Simulation summary

We ran r²SCAN+U on rutile-type chromium(IV) oxide and found that its unit cell volume (6 atoms) is 56.88 Å³.
We ran EAM (force field) on Co<sub>3</sub>NiCu<sub>2</sub> (C2/m, #12) and found that its unit cell volume is 135.5 Å³ and its number of formula units Z is 2.
We ran r²SCAN+rVV10 on KBe<sub>13</sub> (Fm-3c, #226) and found that its conventional cell volume (Z = 8) is 1136 Å³.
We ran DFT-r2SCAN on lanthanum monosulphide (LaS) (Pm-3m, #221) and found that its cell volume (Z = 1) is 46.30 Å³.
When Pt<sub>7</sub>In<sub>3</sub> (C2/m, #12) is calculated with DFT-r2SCAN, the volume of the unit cell (Z = 2) is 330.0 Å³.
We ran DFT-r2SCAN on Ni<sub>2</sub>Pt<sub>3</sub> (P-1, #2) and found that its volume of the unit cell (10 atoms) is 137.0 Å³.
When MnFe<sub>2</sub>Ni<sub>2</sub> (C2/m, #12) is calculated with MEAM (force field), the unit cell volume (Z = 2) is 116.1 Å³ and the volume per atom is 11.61 Å³.
We ran r²SCAN+rVV10 on Ga(CO<sub>3</sub>)F (P2<sub>1</sub>/c, #14) and found that its unit cell volume is 242.4 Å³ and its number of formula units Z is 4.